DFT results

crystal, symmetry, case, functional, result, expt.
hexagonal BaZn(CO3)F2, P6_3/m, -, r2SCAN+rVV10, ρ_calc 5.10 g/cm3; formation energy with respect to competing phases -27 meV atom⁻¹; E_coh 5.37 eV per atom, -
MgCoGe, P4/nmm, -, r2SCAN, ρ_calc 5.69 g/cm3; E_coh 3.65 eV per atom; DOS(EF) 0.411 per eV per atom, -
UNS, P4/nmm, -, r2SCAN, ρ_calc 9.92 g/cm3; formation energy with respect to competing phases -39 meV atom⁻¹; E_coh 6.13 eV per atom; DOS(EF) 0.65 per eV per atom, -
tetragonal ScMgSi, I4/mmm, -, r2SCAN, ρ_calc 2.81 g/cm3; formation energy with respect to competing phases 61 meV atom⁻¹; E_coh 4.00 eV per atom; DOS(EF) 0.32 per eV per atom, -
BaMgSe2, Cmc21, -, r2SCAN+rVV10, ρ_calc 4.52 g/cm3; E_coh 4.28 eV per atom, -
RuPo2, P21/m, -, r2SCAN+rVV10, ρ_calc 10.73 g/cm3; formation energy with respect to competing phases 24 meV atom⁻¹; E_coh 3.90 eV per atom; DOS(EF) 0.30 per eV per atom, -
Pd7Ga2, P-1, -, PBE, ρ_calc 10.77 g/cm3; formation energy with respect to competing phases 24 meV atom⁻¹; E_coh 3.89 eV per atom; DOS(EF) 0.45 per eV per atom, -
Ce4B7C9, Pmm2, -, r2SCAN, ρ_calc 5.66 g/cm3; formation energy with respect to competing phases 48 meV atom⁻¹; E_coh 6.82 eV per atom; DOS(EF) 0.32 per eV per atom, -
orthorhombic Cs2(OH)2·H2O, Pmm2, -, r2SCAN+rVV10, ρ_calc 3.93 g/cm3; formation energy with respect to competing phases 34 meV atom⁻¹; E_coh 3.51 eV per atom, -
MnZrF6, Imma, -, r2SCAN, ρ_calc 2.48 g/cm3; formation energy with respect to competing phases 81 meV atom⁻¹; E_coh 5.31 eV per atom, "MnZrF6 (cubic, ordered ReO3 type, Fm-3m): density = 3.177 g/cm³ (X-ray density)"
triclinic K2GdCuMo2O10, P-1, -, r2SCAN, ρ_calc 4.42 g/cm3; formation energy with respect to competing phases 35 meV atom⁻¹; E_coh 5.32 eV per atom, -
monoclinic LiBeN, P2_1/c, -, r2SCAN+rVV10, ρ_calc 1.99 g/cm3; E_coh 4.46 eV per atom, -
orthorhombic LuIr, Cmcm, no spin, r2SCAN+rVV10, ρ_calc 15.95 g/cm3; E_coh 6.91 eV per atom; DOS(EF) 0.299 per eV per atom, -
monoclinic Pr2PdTiO6, P2_1/c, -, r2SCAN, ρ_calc 6.87 g/cm3; formation energy with respect to competing phases 103 meV atom⁻¹, -
rhombohedral Li2AuBr3, R-3m, -, r2SCAN+rVV10, ρ_calc 5.33 g/cm3; formation energy with respect to competing phases 57 meV atom⁻¹; E_coh 3.06 eV per atom, -
rhombohedral LaIr5PbB2, R-3m, no spin, r2SCAN, ρ_calc 15.64 g/cm3; E_coh 6.50 eV per atom; DOS(EF) 0.59 per eV per atom, -